formula	space group	functional	result
Y8SiP3Se4	R-3m	r2SCAN	nearest neighbours (Y–P) 2.80 Å; nearest neighbours (Y–Si) 2.81 Å; nearest neighbours (Y–Se) 2.95 Å
BaAuGa	P63/mmc	r2SCAN	nearest neighbours (Au–Ga) 2.63 Å; nearest neighbours (Ba–Au) 3.55 Å
Ag9Pd2La3	Immm	r2SCAN	nearest neighbours (Ag–Ag) 2.73 Å; nearest neighbours (Pd–Ag) 2.85 Å; nearest neighbours (La–Pd) 3.01 Å; nearest neighbours (La–Ag) 3.16 Å
SnZrIr2	P63/mmc	r2SCAN	nearest neighbours (Ir–Ir) 2.67 Å; nearest neighbours (Ir–Sn) 2.67 Å; nearest neighbours (Ir–Zr) 2.86 Å